Computed values

| Compound | Space group | Method | Remark | Result |
|---|---|---|---|---|
| InN₂V₄Zn | No. 187 | DFT-PBEsol | - | cell volume V 96.41 Å³; number of atoms in the cell 8; volume per atom 12.05 Å³ |
| GaIn₅S₈ | No. 82 | PET-OMAD-S (machine-learned potential) | - | unit cell volume 646.4 Å³; number of formula units Z 2 |
| F₆Hg₃Se₂Si | No. 164 | r2SCAN+rVV10 | - | unit cell volume (Z = 1) 211.0 Å³; volume per atom 17.58 Å³ |
| beta-tridymite SiO2 | P63/mmc | DFT-HSE06 | - | volume of the conventional unit cell (Z = 4) 202.3 Å³ |
| ClHY | No. 166 | r2SCAN+rVV10 | - | unit cell volume (hexagonal axes) 330.7 Å³; number of formula units Z 6; volume per atom 18.37 Å³ |
| Zn4Te3Se | P-43m | r2SCAN+rVV10 | - | volume of the conventional unit cell 213.2 Å³; number of formula units Z 1; volume per atom 26.65 Å³ |
| Ag | No. 225 | SevenNet-l3i5 (machine-learned potential) | - | cell volume 72.28 Å³; number of atoms in the cell 4 |
| AgAuNb | No. 194 | DFT-r2SCAN | - | conventional cell volume (6 atoms) 102.8 Å³; volume per atom 17.14 Å³ |
| IrRu₂W | No. 63 | DFT-r2SCAN | - | unit cell volume (16 atoms) 226.4 Å³; volume per atom 14.15 Å³ |
| pyrite-type N₂Sn | - | DFT-PBEsol | - | unit cell volume (Z = 4) 132.0 Å³; volume per atom 11.00 Å³ |
| CMnV | No. 123 | DFT-r2SCAN | - | unit cell volume 33.21 Å³; number of atoms in the cell 3 |
| CoF₃Tl | No. 123 | r2SCAN+rVV10 | - | cell volume V (5 atoms) 68.75 Å³ |
| IrTi₄Zn | No. 123 | DFT-r2SCAN | - | unit cell volume (6 atoms) 94.21 Å³ |
| As₂Hf₇P₂ | No. 44 | DFT-r2SCAN | - | volume of the conventional unit cell (22 atoms) 410.7 Å³; volume per atom 18.67 Å³ |
| FrNa2TaSe4 | I-42m | r2SCAN+rVV10 | - | unit cell volume (Z = 2) 529.8 Å³ |
| Al₃CuPt₄ | No. 10 | SG4 | - | volume of the conventional unit cell 111.6 Å³; number of formula units Z 1 |
| Cs₂Se₈Sn₃Zn | No. 19 | PBE0 | it relaxed far from the starting structure | unit cell volume 2023 Å³; number of atoms in the cell 56 |
| SnPb2SiO8 | C2/m | PET-OMAD-S (machine-learned potential) | - | cell volume V (24 atoms) 286.1 Å³ |
| B₄Cr₂Ti | No. 71 | DFT-r2SCAN | - | conventional cell volume 116.9 Å³; number of formula units Z 2 |
| B1 PbSe | - | DFT-PBE | - | unit cell volume (8 atoms) 240.4 Å³; volume per atom 30.05 Å³ |
| S₂Sb₂Se | No. 166 | r2SCAN+D4 | - | unit cell volume (hexagonal axes, Z = 3) 382.2 Å³; volume per atom 25.48 Å³ |
| ordered GeS₀.₅Te₀.₅ | No. 8 | DFT-PBEsol | - | unit cell volume (16 atoms) 365.6 Å³ |
| N₇Nb₆Ta | No. 148 | DFT-PBEsol | - | unit cell volume (hexagonal axes) 441.7 Å³; number of formula units Z 3 |
| ordered Sr₁.₅Ca₁.₅Hg₂ | No. 38 | MACE-MPA-0 (machine-learned potential) | - | conventional cell volume (20 atoms) 677.3 Å³; volume per atom 33.86 Å³ |